Simulation summary

When KAtCl₄ in I4/mcm is calculated with r2SCAN+rVV10, the electron band mass is 1.20 m_0.
When ZrS₂O₈ in C2/m (same cell size and shape as PtS₂O₈) is calculated with HSE06, the strong-absorption onset (α = 10 μm⁻¹) is 6.024 eV, the optical reflectance for 589 nm light is 7.079 %, the refractive index n (λ = 589 nm) is 1.725, the imaginary refractive index (589 nm) is 0.000, the refractive index n (λ = 193 nm) is 2.175 and the imaginary refractive index (193 nm) is 0.516.
We ran r2SCAN with HSE06 band edges on interstitial H in B-Ta2O5 in C2/c (in the growth that favours it most) and found that its formation energy (EF = Eg/2) is -0.12 eV.
We ran revTPSS on PtAg7 in Fm-3m and found that its average volume per atom is 16 A^3/atom.
When VCo₂Ga₃ in P4/mmm is calculated with r²SCAN, the imaginary part of the interband dielectric function at 0.5 eV is 27, the imaginary part of the interband dielectric function at 0.75 eV is 31, the imaginary part of the interband dielectric function at 1 eV is 39, the imaginary part of the interband dielectric function at 1.25 eV is 43, the imaginary part of the interband dielectric function at 1.5 eV is 34 and the imaginary part of the interband dielectric function at 2 eV is 24.
When Li2CeMgSe4 in P2/m is calculated with r²SCAN, the lithium phonon band centre is 189 cm⁻¹, the cerium phonon band centre is 125 cm⁻¹, the magnesium phonon band centre is 183 cm⁻¹ and the selenium phonon band centre is 122 cm⁻¹.
We ran r2SCAN + spin-orbit coupling on wurtzstannite copper zinc tin sulphide (remark: The undoped crystal's own electrons and holes change the coefficient by 10 μV/K or more up to 10¹⁹ per cm³ at 600 K and up to 10²⁰ at 900 K, and the second set's often at heavier doping and lower temperature too. Those values, of which some even have their sign reversed, hang on the gap, and on giving electrons and holes the same relaxation time. r2SCAN usually makes a gap too narrow. HSE06 gives these bands a gap of 1.22 eV) and found that its conductivity-to-relaxation-time ratio (undoped, a direction, 300 K) is 0.00088 ×10¹⁸ per Ω m s, its conductivity-to-relaxation-time ratio (undoped, a direction, 600 K) is 0.10 ×10¹⁸ per Ω m s, its conductivity-to-relaxation-time ratio (undoped, a direction, 900 K) is 0.61 ×10¹⁸ per Ω m s, its relaxation-time-normalized electrical conductivity of the undoped crystal parallel to the b axis at 300 K is 0.00060 ×10¹⁸ per Ω m s, its relaxation-time-normalized electrical conductivity of the undoped crystal parallel to the b axis at 600 K is 0.073 ×10¹⁸ per Ω m s and its relaxation-time-normalized electrical conductivity of the undoped crystal parallel to the b axis at 900 K is 0.43 ×10¹⁸ per Ω m s.
We ran r2SCAN+rVV10 on Cu₂SiTe₃ in Fdd2 and found that its electron effective mass for density of states calculations is 0.70 m_0, its electron effective density of states (Nc) at 300 K is 1.5e+19 cm⁻³, its spacing of the two lowest CBs is 0.00 eV, its mh* is 0.40 m_0, its valence-band density-of-states effective mass is 0.44 m_0 and its effective valence band density of states (300 K) is 7.3e+18 cm⁻³.
We ran GAM on Mg₂NiGaO₆ in R3 (ε_biax = +1% in the (0001) plane, all other strains zero) and found that its theoretical energy gap is 0.0 eV.
We ran r2SCAN+rVV10 on K₂CaMgSb₂ in P4̄m2 and found that its EFG tensor eigenvalue Vzz for Sb is -17.9 ×10²¹ V/m², its antimony electric field gradient (EFG) asymmetry parameter is 0.64, its magnitude of the Sb quadrupole coupling constant is 235 MHz and its frequency of the uppermost Sb NQR line is 65.9 MHz.
We ran r2SCAN+U+rVV10 on C₈H₁₈N₂O₁₂Se₂V₂ in P1̄ and found that its elastic stiffness C44 is 4.8 GPa, its elastic stiffness C55 is 3.2 GPa, its elastic stiffness C66 is 12.1 GPa, its elastic stiffness C14 is 4.0 GPa, its elastic stiffness C15 is 3.3 GPa and its elastic stiffness C16 is 8.8 GPa.
When KAcSn₂Se₄ in I4/mmm is calculated with PBEsol, the frequency of the highest optical mode at Γ in the computed cell is 200.5 cm⁻¹.
We ran r2SCAN+rVV10 on Sb₅Se₈ in F4̄3m and found that its lightness in the CIE L*a*b* color space is 69, its a* value is -5, its b* coordinate in CIELAB colour space is -1 and its CIE 1976 a,b chroma is 5.
We ran r²SCAN on NaPdF₃ in Pnma and found that its rigidity modulus is 21 GPa and its Young's modulus is 58 GPa.
When AlₓGa₁₋ₓP (x = 0.6875)/InₓGa₁₋ₓP (x = 0.3125) on AlP(110) is calculated with HSE06 + spin-orbit coupling, the CBO (second layer − the first layer) is 0.132 eV, the VBO (first layer − the second layer) is -0.576 eV, the theoretical energy gap of the first layer is 2.233 eV and the theoretical energy gap of the second layer is 1.789 eV.
We ran HSE06 on Na₄SnO₃ in Cc and found that its theoretical min. direct gap is 2.77 eV, its theoretical SOC-corrected band gap is 2.62 eV and its theoretical minimum direct band gap with spin-orbit coupling is 2.77 eV.
We ran r2SCAN+rVV10 on BaCdAsF in P4/nmm and found that its E_f is -2.1 eV atom⁻¹.
We ran r²SCAN on Ti₃NbMn₄ in Pmmm and found that its density of states within about 0.2 eV of the Fermi energy is 0.953 states/eV per atom.
When Li₄FeH₆ in Im3̄m is calculated with r2SCAN shifted to the HSE06 gap, the refractive index extrapolated to infinite wavelength is 1.80, the ε∞ is 3.23, the refractive index n (λ = 589 nm) is 1.84, the Abbe number (νd) is 28, the direct absorption onset at α = 1 μm⁻¹ is 4.19 eV and the theoretical energy difference ΔE (absorption onset minus band gap) is 0.29 eV.
When TiNbNi2Zn2 in P-3m1 (+2% uniaxial strain along [1-100], other dimensions held) is calculated with r²SCAN, the lowest optical phonon frequency at Γ (imaginary shown as negative) is 102.4 cm⁻¹.
We ran r²SCAN on ZrRhPt in P6₃/mmc and found that its EFG tensor eigenvalue Vzz for Zr is 4.97 ×10²¹ V/m², its zirconium electric field gradient (EFG) asymmetry parameter is 0.00, its magnitude of the Zr quadrupole coupling constant is 21.1 MHz, its frequency of the uppermost Zr NQR line is 6.34 MHz, its EFG tensor eigenvalue Vzz for Rh is 9.25 ×10²¹ V/m² and its rhodium electric field gradient (EFG) asymmetry parameter is 0.00.
When RbLuZnTe₂S in Cmcm is calculated with r2SCAN+rVV10 shifted to the HSE06 gap, the refractive index extrapolated to infinite wavelength is 2.48, the ε∞ is 6.17, the refractive index n (λ = 589 nm) is 2.76, the long-wavelength birefringence is 0.111, the birefringence Δn at 589 nm is 0.349 and the direct absorption onset at α = 1 μm⁻¹ is 2.21 eV.
When TaSiGe in P3₁12 is calculated with HSEsol, the theoretical energy gap is 0.0 eV. In experiments on TaSiGe (phase not stated), the band gap is 0 eV (metallic, no gap).
When B3 beryllium monosulfide (biaxially strained by -2% in the (001) plane) is calculated with PBEsol, the average volume per atom is 14 A^3/atom.
We ran r²SCAN on NaAl(AsO4)F in C2/c and found that its E_f is -2.5 eV atom⁻¹.
We ran r²SCAN on Mo3WN4 in P-6m2 (+1.6% uniaxial strain along [11-20]) and found that its lowest optical phonon frequency at Γ (imaginary shown as negative) is 114.8 cm⁻¹.
We ran HSE06 on an oxygen vacancy in a-InGaZnO₄ (site-averaged, EF at the VBM, chemical potential referenced to molecular O₂) (remark: this method failed its lab check; a learned potential made the glass) and found that its formation energy in charge state +2 is -2.32 eV and its formation energy in charge state 0 is 3.48 eV.
When holes in magnesium selenite in Pnma is calculated with HSE06 + spin-orbit coupling, the Seebeck coefficient at 300 K and a carrier concentration of 1e+18 cm⁻³ is 661 μV/K, the Seebeck coefficient at 300 K and a carrier concentration of 1e+19 cm⁻³ is 463 μV/K, the Seebeck coefficient at 300 K and a carrier concentration of 1e+20 cm⁻³ is 270 μV/K and the Seebeck coefficient at 300 K and a carrier concentration of 1e+21 cm⁻³ is 101 μV/K.
We ran LDA on Co3N in P6322 (+1.5% uniaxial strain along [0001]) and found that its magnetic moment per atom is 0.6 μ_B/atom.
We ran r²SCAN on NbPd₄In in C2/m and found that its bulk modulus is 174 GPa.
We ran LDA on FePt6Zn in P4/mmm (remark: doubtful: it includes the strain energy of another functional's geometry) and found that its E_f is -0.3 eV atom⁻¹.
When the (103) facet of niobium(III) nitride in I4₁md (N termination above NbN, from the bulk band edges) is calculated with HSE06, the surface IP is 4.0 eV.